DFT results

[r²SCAN] cobalt manganese selenide (Co5MnSe8) (space group F-43m, #216): n-type DOS effective mass = 1.7 m₀, 300 K effective density of conduction-band states NC = 5.5e+19 cm⁻³, ΔE to next CB (same spin) = 0.04 eV, ΔE from CBM to opposite-spin CBM = 0.30 eV, hole eff. mass = 0.98 m₀, hole DOS mass mdh = 5.4 m₀
[r2SCAN+rVV10] C13H19NO2 (space group P-1): n-type DOS effective mass = 9.3 m₀, 300 K effective density of conduction-band states NC = 7.1e+20 cm⁻³, energy offset of the second conduction band from the first = 0.01 eV, hole eff. mass = 20 m₀, hole DOS mass mdh = 10 m₀, VB effective density of states at 300 K = 8.3e+20 cm⁻³
[r²SCAN] Ba2BiScO6 (space group Fm-3m): n-type DOS effective mass = 1.1 m₀, 300 K effective density of conduction-band states NC = 3.1e+19 cm⁻³, energy offset of the second conduction band from the first = 2.93 eV, hole eff. mass = 2.0 m₀, hole DOS mass mdh = 6.8 m₀, VB effective density of states at 300 K = 4.4e+20 cm⁻³
[r2SCAN+U+rVV10] hydrazinium nickel sulfate (space group P-1, #2): n-type DOS effective mass = 17 m₀, 300 K effective density of conduction-band states NC = 1.8e+21 cm⁻³, ΔE to next CB (same spin) = 0.19 eV, hole eff. mass = 5.2 m₀, hole DOS mass mdh = 7.2 m₀, VB effective density of states at 300 K = 4.9e+20 cm⁻³
[r2SCAN+rVV10] C28H40N2 (space group P-1): n-type DOS effective mass = 13 m₀, 300 K effective density of conduction-band states NC = 1.2e+21 cm⁻³, energy offset of the second conduction band from the first = 1.47 eV, hole eff. mass = 11 m₀, hole DOS mass mdh = 6.0 m₀, VB effective density of states at 300 K = 3.7e+20 cm⁻³
[r2SCAN+U+rVV10] SrCa2VCl8 (space group P2/m): n-type DOS effective mass = 9.2 m₀, 300 K effective density of conduction-band states NC = 7e+20 cm⁻³, ΔE to next CB (same spin) = 0.12 eV, hole DOS mass mdh = 17 m₀, VB effective density of states at 300 K = 1.8e+21 cm⁻³, splitting between the top valence band and the next same-spin band = 0.00 eV
[r2SCAN+U] bismuth vanadium oxide (Bi5V2O12) (space group C2, #5): n-type DOS effective mass = 13 m₀, 300 K effective density of conduction-band states NC = 1.1e+21 cm⁻³, ΔE to next CB (same spin) = 0.00 eV, hole eff. mass = 6.5 m₀, hole DOS mass mdh = 8.2 m₀, VB effective density of states at 300 K = 5.8e+20 cm⁻³
[r²SCAN] gamma-silver sulfoiodide: n-type DOS effective mass = 0.20 m₀, 300 K effective density of conduction-band states NC = 2.2e+18 cm⁻³, energy offset of the second conduction band from the first = 1.66 eV, hole eff. mass = 1.4 m₀, hole DOS mass mdh = 6.1 m₀, VB effective density of states at 300 K = 3.8e+20 cm⁻³
[r2SCAN+U] chromium titanium fluoride (CrTiF6) (space group P-1, #2): n-type DOS effective mass = 5.8 m₀, 300 K effective density of conduction-band states NC = 3.5e+20 cm⁻³, ΔE to next CB (same spin) = 0.20 eV, hole eff. mass = 9.1 m₀, hole DOS mass mdh = 9.4 m₀, VB effective density of states at 300 K = 7.3e+20 cm⁻³
[r2SCAN+U] silver nickel fluoride (AgNiF3) (space group R-3c, #167): n-type DOS effective mass = 0.47 m₀, 300 K effective density of conduction-band states NC = 8e+18 cm⁻³, ΔE to next CB (same spin) = 2.11 eV, hole eff. mass = 9.4 m₀, hole DOS mass mdh = 27 m₀, VB effective density of states at 300 K = 3.6e+21 cm⁻³
[r2SCAN+U] Ra4CoRe2O12 (space group R-3m): n-type DOS effective mass = 5.4 m₀, 300 K effective density of conduction-band states NC = 3.1e+20 cm⁻³, ΔE to next CB (same spin) = 0.05 eV, ΔE from CBM to opposite-spin CBM = 0.02 eV, hole eff. mass = 3.2 m₀, hole DOS mass mdh = 5.6 m₀
[r²SCAN] beta-YPS (space group C2/m, #12): n-type DOS effective mass = 0.56 m₀, 300 K effective density of conduction-band states NC = 1.1e+19 cm⁻³, energy offset of the second conduction band from the first = 0.84 eV, hole eff. mass = 3.2 m₀, hole DOS mass mdh = 4.2 m₀, VB effective density of states at 300 K = 2.2e+20 cm⁻³
[r2SCAN+rVV10] Na3HBrCl (space group P2_1/m, #11): n-type DOS effective mass = 1.4 m₀, 300 K effective density of conduction-band states NC = 4.3e+19 cm⁻³, energy offset of the second conduction band from the first = 1.22 eV, hole eff. mass = 10 m₀, hole DOS mass mdh = 14 m₀, VB effective density of states at 300 K = 1.3e+21 cm⁻³
[r2SCAN+rVV10] BaAcAsTe (space group R3m): n-type DOS effective mass = 0.94 m₀, 300 K effective density of conduction-band states NC = 2.3e+19 cm⁻³, energy offset of the second conduction band from the first = 2.50 eV, hole eff. mass = 0.68 m₀, hole DOS mass mdh = 1.1 m₀, VB effective density of states at 300 K = 3e+19 cm⁻³
[r2SCAN+rVV10] cesium protactinium bromide (CsPaBr6) (space group R-3m, #166): n-type DOS effective mass = 31 m₀, 300 K effective density of conduction-band states NC = 4.4e+21 cm⁻³, energy offset of the second conduction band from the first = 0.23 eV, hole eff. mass = 2.2 m₀, hole DOS mass mdh = 5.8 m₀, VB effective density of states at 300 K = 3.5e+20 cm⁻³
[r²SCAN] sodium palladium carbide (Na2PdC2) (space group P-3m1, #164): n-type DOS effective mass = 0.62 m₀, 300 K effective density of conduction-band states NC = 1.2e+19 cm⁻³, energy offset of the second conduction band from the first = 2.23 eV, hole eff. mass = 0.83 m₀, hole DOS mass mdh = 4.8 m₀, VB effective density of states at 300 K = 2.7e+20 cm⁻³
[r2SCAN+U] lithium cobalt aluminum oxide (Li2CoAlO4) (space group C2/m, #12): n-type DOS effective mass = 4.0 m₀, 300 K effective density of conduction-band states NC = 2e+20 cm⁻³, energy offset of the second conduction band from the first = 0.41 eV, hole eff. mass = 5.1 m₀, hole DOS mass mdh = 5.7 m₀, VB effective density of states at 300 K = 3.4e+20 cm⁻³
[r2SCAN+U] radium iron americium oxide (Ra3Fe2AmO9) (space group P-3m1, #164): n-type DOS effective mass = 13 m₀, 300 K effective density of conduction-band states NC = 1.2e+21 cm⁻³, ΔE to next CB (same spin) = 0.78 eV, hole eff. mass = 35 m₀, hole DOS mass mdh = 19 m₀, VB effective density of states at 300 K = 2.2e+21 cm⁻³
[r²SCAN] HfZr2Pd4Sb4 (space group I-42m): n-type DOS effective mass = 0.41 m₀, 300 K effective density of conduction-band states NC = 6.5e+18 cm⁻³, energy offset of the second conduction band from the first = 0.07 eV, hole eff. mass = 0.60 m₀, hole DOS mass mdh = 1.4 m₀, VB effective density of states at 300 K = 4.4e+19 cm⁻³
[r²SCAN] BaMn2PN (space group Cmcm, #63): n-type DOS effective mass = 1.4 m₀, 300 K effective density of conduction-band states NC = 4.1e+19 cm⁻³, ΔE to next CB (same spin) = 0.46 eV, hole eff. mass = 1.5 m₀, hole DOS mass mdh = 3.7 m₀, VB effective density of states at 300 K = 1.8e+20 cm⁻³
[r2SCAN+rVV10] RbNa(NH2)2 (space group Pnma, #62): n-type DOS effective mass = 0.45 m₀, 300 K effective density of conduction-band states NC = 7.5e+18 cm⁻³, energy offset of the second conduction band from the first = 0.89 eV, hole eff. mass = 2.3 m₀, hole DOS mass mdh = 3.9 m₀, VB effective density of states at 300 K = 1.9e+20 cm⁻³
[r2SCAN+U] weberite-type Na2NiCrF7: n-type DOS effective mass = 5.6 m₀, 300 K effective density of conduction-band states NC = 3.3e+20 cm⁻³, ΔE to next CB (same spin) = 0.00 eV, ΔE from CBM to opposite-spin CBM = 0.91 eV, hole eff. mass = 25 m₀, hole DOS mass mdh = 20 m₀
[r²SCAN] gallium titanium tantalum oxide (GaTiTaO6) (space group P4_2nm, #102): n-type DOS effective mass = 1.4 m₀, 300 K effective density of conduction-band states NC = 3.9e+19 cm⁻³, energy offset of the second conduction band from the first = 0.45 eV, hole eff. mass = 1.8 m₀, hole DOS mass mdh = 1.8 m₀, VB effective density of states at 300 K = 6.2e+19 cm⁻³
[r2SCAN+rVV10] Sr2ZnSbP (space group Cmc2_1, #36): n-type DOS effective mass = 1.1 m₀, 300 K effective density of conduction-band states NC = 2.9e+19 cm⁻³, energy offset of the second conduction band from the first = 0.77 eV, hole eff. mass = 0.25 m₀, hole DOS mass mdh = 0.34 m₀, VB effective density of states at 300 K = 4.9e+18 cm⁻³
[r²SCAN] mullite-type Bi2Ga2Al2O9: n-type DOS effective mass = 0.69 m₀, 300 K effective density of conduction-band states NC = 1.4e+19 cm⁻³, energy offset of the second conduction band from the first = 0.64 eV, hole eff. mass = 3.4 m₀, hole DOS mass mdh = 6.8 m₀, VB effective density of states at 300 K = 4.5e+20 cm⁻³
[r2SCAN+U] Ba2La2NiTe2O12 (space group R-3, #148): n-type DOS effective mass = 2.6 m₀, 300 K effective density of conduction-band states NC = 1.1e+20 cm⁻³, ΔE to next CB (same spin) = 0.13 eV, hole eff. mass = 5.4 m₀, hole DOS mass mdh = 5.3 m₀, VB effective density of states at 300 K = 3.1e+20 cm⁻³
[r2SCAN+U] gallium aluminum chromium fluoride (GaAlCrF6) (space group C2, #5): n-type DOS effective mass = 10 m₀, 300 K effective density of conduction-band states NC = 7.9e+20 cm⁻³, ΔE to next CB (same spin) = 0.73 eV, ΔE from CBM to opposite-spin CBM = 0.71 eV, hole eff. mass = 32 m₀, hole DOS mass mdh = 14 m₀
[r²SCAN] Hg2Ta2O7 pyrochlore: n-type DOS effective mass = 0.25 m₀, 300 K effective density of conduction-band states NC = 3.2e+18 cm⁻³, energy offset of the second conduction band from the first = 3.03 eV, hole eff. mass = 1.4 m₀, hole DOS mass mdh = 11 m₀, VB effective density of states at 300 K = 8.8e+20 cm⁻³
[r2SCAN+rVV10] bismuth tin selenide (Bi4SnSe7) (space group P-3m1, #164): n-type DOS effective mass = 0.24 m₀, 300 K effective density of conduction-band states NC = 2.9e+18 cm⁻³, energy offset of the second conduction band from the first = 0.09 eV, hole eff. mass = 0.71 m₀, hole DOS mass mdh = 0.64 m₀, VB effective density of states at 300 K = 1.3e+19 cm⁻³
[r2SCAN+rVV10] Cs2Mg3GeAs4 (space group C222): n-type DOS effective mass = 1.2 m₀, 300 K effective density of conduction-band states NC = 3.3e+19 cm⁻³, energy offset of the second conduction band from the first = 0.99 eV, hole eff. mass = 1.1 m₀, hole DOS mass mdh = 2.0 m₀, VB effective density of states at 300 K = 7e+19 cm⁻³
[r²SCAN] K2Ti2O3Se2 (space group C2/m, #12): n-type DOS effective mass = 6.5 m₀, 300 K effective density of conduction-band states NC = 4.2e+20 cm⁻³, energy offset of the second conduction band from the first = 0.27 eV, hole eff. mass = 1.3 m₀, hole DOS mass mdh = 2.2 m₀, VB effective density of states at 300 K = 8.3e+19 cm⁻³
[r²SCAN] MgMoO4·H2O (space group P-1): n-type DOS effective mass = 6.9 m₀, 300 K effective density of conduction-band states NC = 4.6e+20 cm⁻³, energy offset of the second conduction band from the first = 0.07 eV, hole eff. mass = 11 m₀, hole DOS mass mdh = 14 m₀, VB effective density of states at 300 K = 1.3e+21 cm⁻³